Computed values

| Crystal | Space group | Functional | Remark | Result |
|---|---|---|---|---|
| rhombohedral Li2SnGeF6 | R3m | DFT-r2SCAN | - | cell volume (hexagonal axes) 405.9 Å³; number of formula units Z 3 |
| tetragonal FeGaAl | P4/nmm | DFT-r2SCAN | - | cell volume (Z = 2) 78.18 Å³ |
| chalcopyrite GaAs0.5Sb0.5 | - | DFT-HSE06 | - | cell volume 412.4 Å³; number of atoms in the cell 16; volume per atom 25.78 Å³ |
| KSnO3 | P4mm | SevenNet-0 (machine-learned potential) | - | cell volume 87.44 Å³; number of atoms in the cell 5; volume per atom 17.49 Å³ |
| tetragonal Na2Mn2AsBi | P4mm | DFT-PBE | - | cell volume (6 atoms) 140.2 Å³ |
| monoclinic SnMoTe4 | P2/m | optB88-vdW | - | cell volume 183.9 Å³; number of formula units Z 1 |
| BaMnGe | P4/nmm | r2SCAN+rVV10 | doubtful: this method may have relaxed the cell to another structure than the given one | cell volume (Z = 2) 187.0 Å³; volume per atom 31.17 Å³ |
| InO(OH) | Pmn21 | optB86b-vdW | - | cell volume (8 atoms) 81.28 Å³; volume per atom 10.16 Å³ |